compound & symmetry & system & method & result & experiment \\
\hline
C14 Mn$_2$Ta & - & - & r²SCAN+D3 & a 4.935 Å; unit cell dimension c 7.946 Å & a = 4.852, c = 7.911 Å (MgZn2 type (C14)) \\
orthorhombic RuNaO$_2$ & #58 & - & r²SCAN & a 5.218 Å; lattice parameter b 5.398 Å; unit cell dimension c 2.809 Å; D$_{calc}$ 6.551 g/cc; mean nearest-neighbour (NN) spacing 2.100 Å; mean bond length at the Na site for 6-fold coordination 2.176 Å & - \\
hexagonal VTe$_2$ & #187 & ferromagnetic & r²SCAN+rVV10 & a 3.609 Å; unit cell dimension c 21.64 Å; D$_{calc}$ 6.249 g/cc; mean nearest-neighbour (NN) spacing 2.712 Å & - \\
chernovite (YAsO$_4$) & - & - & GGA-PBE & a 7.145 Å; unit cell dimension c 6.341 Å & a = 7.044, c = 6.248 Å (zircon) \\
CdI2-type NiO$_2$ & - & under uniaxial strain of -0.75% in the [1-100] direction & r²SCAN+D3(BJ) & a 2.766 Å; unit cell dimension c 4.361 Å; D$_{calc}$ 5.188 g/cc; mean nearest-neighbour (NN) spacing 1.856 Å; shortest bond length from O to its first coordination sphere 1.856 Å; longest center-to-vertex distance in the O coordination polyhedron 1.861 Å & - \\
Ti2Ga & Cmcm & Mo substituting for Ti (next to 4 Ga and 8 Ti), 1 in 24 & r²SCAN & a 3.065 Å; lattice parameter b 13.90 Å; unit cell dimension c 4.518 Å; average distance from the dopant site to its 12 nearest neighbors 2.824 Å; change in average atomic volume -0.330 % & - \\
tetragonal Zn$_3$NbZr$_4$ & #123 & Na-for-Zr substitution (next to 4 Nb, 4 Zn and 6 Zr), 6.25% Na substitution & GGA-PBEsol & a 3.362 Å; unit cell dimension c 13.03 Å; average distance from the dopant site to its 14 nearest neighbors 3.113 Å; change in average atomic volume 0.341 % & - \\
trigonal In$_3$Ag$_2$Ni & #156 & - & GGA-PBEsol & a 3.153 Å; unit cell dimension c 13.32 Å; D$_{calc}$ 8.960 g/cc; mean nearest-neighbour (NN) spacing 2.761 Å & - \\
hexagonal Ni$_2$Ge & #194 & - & r²SCAN & a 3.979 Å; unit cell dimension c 5.036 Å & a = 3.934, c = 5.056 Å (B8_1) \\
orthorhombic IrWNb$_6$ & #38 & Sn-for-Nb substitution (site 2 of 4), 8.33% Sn substitution & r²SCAN & a 4.566 Å; lattice parameter b 6.603 Å; unit cell dimension c 9.181 Å; average distance from the dopant site to its 8 nearest neighbors 2.880 Å; change in average atomic volume 1.454 % & - \\
tetragonal Ga$_3$AgAs$_2$Se$_2$ & #115 & (110) biaxial strain, ε = -1.2% & HSE & a 4.009 Å; unit cell dimension c 11.85 Å; D$_{calc}$ 5.448 g/cc; mean nearest-neighbour (NN) spacing 2.470 Å; shortest bond length from Se to its first coordination sphere 2.447 Å; longest center-to-vertex distance in the Se coordination polyhedron 2.640 Å & - \\
rhombohedral AuYS$_2$ & #166 & - & r²SCAN & a 4.097 Å; unit cell dimension c 22.03 Å; D$_{calc}$ 5.445 g/cc; mean nearest-neighbour (NN) spacing 2.398 Å & - \\
trigonal Pd$_2$LaCaAs$_2$ & #164 & (0001) biaxial strain, ε = -1.5% & r²SCAN & a 4.248 Å; unit cell dimension c 8.256 Å; D$_{calc}$ 6.971 g/cc; mean nearest-neighbour (NN) spacing 2.695 Å; shortest bond length from Ca to its first coordination sphere 3.157 Å; longest center-to-vertex distance in the Ca coordination polyhedron 3.214 Å & - \\
cubic Co$_2$Ta & #227 & - & GGA-PBEsol & a 6.638 Å; D$_{calc}$ 13.57 g/cc; mean nearest-neighbour (NN) spacing 2.482 Å; mean bond length at the Ta site for 16-fold coordination 2.783 Å & a = 6.765 Å (MgCu2 type); Co2Ta (α, MgZn2 type, P63/mmc): density 12.73 g/cm³ (X-ray density, X-ray diffraction) \\
monoclinic Bi$_2$HgInAs$_2$ & #6 & - & r²SCAN & a 5.588 Å; lattice parameter b 4.118 Å; unit cell dimension c 7.155 Å; D$_{calc}$ 8.907 g/cc; mean nearest-neighbour (NN) spacing 2.882 Å; cell angle beta (conventional cell) 90.73 deg & - \\
rhombohedral VTa$_6$C$_7$ & #166 & W-for-Ta substitution (site 1 of 3), 5.56% W substitution & r²SCAN & a 3.132 Å; unit cell dimension c 53.31 Å; average distance from the dopant site to its 6 nearest neighbors 2.218 Å; change in average atomic volume -0.334 % & - \\
tetragonal Ni$_5$SiAs & #123 & under uniaxial strain of +1% in the [001] direction & r²SCAN & a 3.567 Å; unit cell dimension c 6.373 Å; D$_{calc}$ 8.118 g/cc; mean nearest-neighbour (NN) spacing 2.374 Å; shortest bond length from Ni to its first coordination sphere 2.349 Å; longest center-to-vertex distance in the Ni coordination polyhedron 2.523 Å & - \\
layered LiCoO2 & - & - & PBE+D3 & a 2.827 Å; unit cell dimension c 13.791 Å & a = 2.815, c = 14.05 Å (hexagonal, ordered rocksalt, 298 K) \\
tetragonal SrCs$_2$F$_4$ & #139 & - & r²SCAN & a 4.739 Å; unit cell dimension c 14.95 Å; D$_{calc}$ 4.249 g/cc; mean nearest-neighbour (NN) spacing 2.519 Å & - \\
Se2S & C2 & Sb substituting for S, 1 in 18 & r²SCAN+D3(BJ) & a 7.341 Å; lattice parameter b 4.466 Å; unit cell dimension c 4.837 Å; average distance from the dopant site to its 2 nearest neighbors 2.599 Å; change in average atomic volume -0.056 % & - \\
hexagonal PdYMg & #189 & Cd-for-Mg substitution, 1 out of 9 & r²SCAN & a 7.471 Å; unit cell dimension c 4.031 Å; average distance from the dopant site to its 12 nearest neighbors 3.124 Å; change in average atomic volume -0.093 % & - \\
monoclinic Ag$_3$P$_{11}$ & #8 & - & r²SCAN & a 13.03 Å; lattice parameter b 7.574 Å; unit cell dimension c 6.625 Å; D$_{calc}$ 3.856 g/cc; mean nearest-neighbour (NN) spacing 2.252 Å; cell angle beta (conventional cell) 118.9 deg & density 3.88 g/cm³ (monoclinic, X-ray density, X-ray diffraction) \\
Heusler AlCo$_2$Ta & - & Zr-for-Ta substitution, 1 out of 8 & r²SCAN & a 5.937 Å; average distance from the dopant site to its 8 nearest neighbors 2.625 Å; change in average atomic volume 0.761 % & - \\
orthorhombic Pd$_5$V & #65 & (100) biaxial strain, ε = -2.4% & r²SCAN & a 4.006 Å; lattice parameter b 11.38 Å; unit cell dimension c 3.806 Å; D$_{calc}$ 11.16 g/cc; mean nearest-neighbour (NN) spacing 2.654 Å; shortest bond length from V to its first coordination sphere 2.653 Å & - \\
tetragonal Pd$_2$Ti & #139 & - & r²SCAN & a 3.248 Å; unit cell dimension c 8.661 Å & a = 3.24, c = 8.48 Å (MoSi2 type) \\